CeO(SeO4) (space group C2/c)
functional: r²SCAN
hole mass (along c): 0.57 m_e